Computed values

- NbV4Rh [F-43m]: r²SCAN+rVV10 mean atomic volume 14.1 Å3/atom